Simulation summary

crystal, symmetry, case, theory, remark, result
CdCN3H6I3, Cc, electrons, r²SCAN + SOC, -, highest power factor over relaxation time (300 K) 5.2 ×10¹⁰ W/(m K² s); highest power factor over relaxation time (600 K) 14 ×10¹⁰ W/(m K² s); highest power factor over relaxation time (900 K) 22 ×10¹⁰ W/(m K² s)
AuSr4Zn3, Pmm2, -, r2SCAN, -, bulk modulus 29 GPa
film of TeO2(110) [P4_12_12] on YOF(0001) [R-3m], -, -, r²SCAN+rVV10, -, work of separation 0.45 J/m²; shortest distance across 2.36 Å; interface dipole -0.35 eV
Ba2Rh3AgBi4, P-4m2, -, r²SCAN+rVV10, -, interband ε2 (0.5 eV) 56; interband ε2 (0.75 eV) 42; interband ε2 (1 eV) 25; interband ε2 (1.25 eV) 22; interband ε2 (1.5 eV) 14; interband ε2 (2 eV) 8.6
C5A3, Cmc2_1, -, an optimally tuned hybrid (PBE-based), -, "computed excess of the least direct gap over the band gap, by the optimally tuned hybrid 0.01 eV; tuned share of exact exchange at short range 33.4 %; spread of the Wannier function that it's tuned on 1.03 Å²"
CrF6Pd, P-1, at 600 kelvin, r²SCAN+U, -, frequency below which heat is carried (50%) 73 cm-1; frequency below which heat is carried (90%) 186 cm-1
YSc4N5, P4/nmm, -, r2SCAN, -, magnetic moment 0.00 μB per atom
AcBiLaN, P4/nmm, -, r²SCAN+rVV10, -, field gradient Vzz (Bi) 6.53 ×10²¹ V/m²; field gradient's asymmetry (Bi) 0.00; quadrupole coupling size (Bi) 66.6 MHz; highest NQR line (Bi) 11.1 MHz; field gradient Vzz (N) -1.19 ×10²¹ V/m²; field gradient's asymmetry (N) 0.00
BPaSi, P-6m2, -, r2SCAN, -, unscreened plasma energy of free electrons 4.22 eV; least unscreened plasma energy over polarisations 3.65 eV; lowest plasmon 17.49 eV; sunlight absorbed by an opaque piece 43 %; daylight through a 10 nm film 27 %; width of hyperbolic range 0.00 eV
CaNi3B, P4mm, on the lattice of CaPt3B, HSEsol, -, computed band gap 0.00 eV
C9H4BrNS3, C2/c, -, r²SCAN+rVV10, -, nearest neighbours (C–H) 1.08 Å; nearest neighbours (C–N) 1.16 Å; nearest neighbours (C–C) 1.37 Å; nearest neighbours (C–S) 1.69 Å; nearest neighbours (C–Br) 1.87 Å
Al2BaCa2Ga2, R-3m, -, r2SCAN, -, "electrons per atom (filled shells, Al 3p) 2.6; band centre from the Fermi level (filled shells, Al 3p) -2.40 eV"
Ca3NiO6Ti, R-3c, -, r²SCAN+U, -, highest phonon frequency 712 cm-1; mean phonon frequency 316 cm-1; Debye temperature of the mean phonon frequency 607 K; widest phonon gap 15 cm-1; zero point energy 58.8 meV/atom; isochoric specific heat at 298 K 0.687 J/(g K)
"amorphous zinc magnesium gallium oxide (Mg/(Zn+Mg+Ga) = 0.11, Ga/(Zn+Mg+Ga) = 0.09)", -, -, r²SCAN+rVV10, a learned potential made the glass, electronic dielectric constant 3.98; static dielectric constant 11.5
BaF6Te, C2/m, -, rev-vdW-DF2, doubtful, electron effective mass 1.27 electron masses
ordered Cd0.5Zn0.5Se0.875Te0.125, Pmm2, -, r2SCAN, doubtful: it includes the strain energy of another functional's geometry, formation energy -0.74 eV per atom
rocksalt-derived Mg2N3Nb, C2/m, -, r2SCAN, -, electronic permittivity by r2SCAN 8.35
MoPt2Ta, Pmmm, -, r2SCAN, -, density 17.71 g/cm³; mean distance to the nearest neighbour 2.739 Å; lattice constant a 2.762 Å; lattice constant b 4.102 Å; lattice constant c 5.519 Å; mean distance from the Pt site to its 12 nearest neighbours 2.808 Å
LaIr2Al10, Cmcm, -, r2SCAN, -, formation energy -0.62 eV per atom
BBeGa, F-43m, temperature: 300, Boltzmann equation in the hybrid HSE06, -, "mean lattice thermal conductivity in HSE06 at 300 K 20.0 W/(m K); lattice thermal conductivity in its worst direction at 300 K by the Boltzmann equation in HSE06 19.92 W/(m K); ratio of the best direction's lattice thermal conductivity to the worst's at 300 K by the Boltzmann equation in HSE06 1.00; mean width of the phonons, as a share of their frequency, at 300 K by the Boltzmann equation in HSE06 1.60 %; share of the lattice thermal conductivity that is tunnelling between modes at 300 K by the Boltzmann equation in HSE06 2.00 %"
Cl4I2PdRb2, I4/mmm, -, r²SCAN+rVV10, -, electron mass (in the ab plane) 1.8 m_e; electron mass (along c) 0.063 m_e
GeLa4PTe2, P2/m, -, r²SCAN+rVV10, -, elastic constant (C46) 20.5 GPa
Bi3Li2S6Tl, C2/m, -, r²SCAN shifted to the HSE06 gap, -, refractive index at 589 nm (at 22° from a) 3.51; refractive index at 589 nm (along b) 3.84; refractive index at 589 nm (at 34° from c) 4.00
Mg8Zn, I4/mmm, -, r2SCAN, -, states at the Fermi level 0.40 per eV per atom